DFT results

LuCuCd2Se4 in No. 156, temperature: 300, carriers: electrons, doping: 19 / AMSET in r2SCAN with spin-orbit coupling / Seebeck coefficient with 10¹⁹ electrons per cm³ at 300 K by AMSET -105 μV/K